Q: What does HSE06 give for the N$_{\mathrm{P}}$–Te$_{\mathrm{P}}$ pair in cubic GaP?
A: The pair binding energy for N$_{\mathrm{P}}$[0] + Te$_{\mathrm{P}}$[+1] -> (N$_{\mathrm{P}}$-Te$_{\mathrm{P}}$)[+1] (energy cost of separating the pair) is 0.08 eV.

Q: What does HSE06 give for KHo(SO$_4$)$_2$·H$_2$O in P2$_1$/c (remark: 4f levels left out)?
A: The computed energy band gap is 7.6 eV.

Q: What does r2SCAN give for IrRe in P$\bar{6}$m2?
A: The optical absorption per unit volume of a small spherical particle in water between 400 and 700 nm is 5.9 μm²/μm³ and the optical absorption per unit volume of a small spherical particle in water between 700 and 1350 nm is 5.2 μm²/μm³.

Task: estimate the r2SCAN+rVV10 shifted to the HSE06 gap result for AuYTe$_2$ in Cm.
Answer: computed absorption onset relative to the band gap 0.30 eV, lowest photon energy with direct absorption coefficient α$_{dir}$ ≥ 10 μm⁻¹ 1.91 eV, direct-transition absorption coefficient α(589 nm) 17 per μm and photovoltaic efficiency limit of a 0.5 μm film from direct optical transitions 14.3 %